DFT results

DFT-r2SCAN gives HfTi3O8 [P-1] a static k value of 29.
DFT-r2SCAN gives Zn4S3Te [I-42m] a static k value of 9.
Measurements on ThO2 (Fm-3m) find a static permittivity of 18.9 (298 K, at 300 kHz). DFT-r2SCAN predicts that fluorite thorium dioxide has a static k value of 21.
DFT-PBEsol gives Al2In2P3As [P3m1] (remark: doubtful) a static k value of 12.
DFT-r2SCAN predicts that Pb2O5Se [C2/m] has a static k value of 26.
DFT-r2SCAN predicts that Na4MgS6C6N6 [P-31c] has a static k value of 5.
As measured, unstrained CdS (wurtzite, P63mc) has a static permittivity of 8.7 (298 K, clamped). DFT-r2SCAN predicts that hexagonal cadmium sulfide (uniaxial strain ∥ [0001]: -2%) has a static k value of 9.
Measurements on Mg(OH)2 (P-3m1) find a static permittivity of 8.9 (brucite). r2SCAN and r2SCAN+rVV10 gives brucite (magnesium hydroxide) a static k value of 7.
AM05 gives CsLiSeO4 [F-43m] a static k value of 8.
DFT-PBEsol predicts that chalcopyrite CuBSe2 (uniaxial strain ∥ [110]: +1.5%) (remark: doubtful) has a static k value of 11.
r2SCAN+U and HSE06 gives CrFeZnO4 spinel [Imma] a static k value of 12.
DFT-PBEsol predicts that NaSc2BiO6 [R3] has a static k value of 15.
DFT-r2SCAN predicts that Ca4RbKCs2Sb4 [I4mm] (uniaxial strain ∥ [100]: -1.5%) has a static k value of 11.
r2SCAN+U and HSE06 predicts that CeSc3(BO3)4 (cerium scandium borate) [R32] has a static k value of 15.
r2SCAN+D4 gives NaLiCdO2 [P3m1] (-3% biaxial strain in the (11-20) plane) a static k value of 9.
r2SCAN+U and HSE06 gives NiZn2SeO6 [C2/c] a static k value of 11.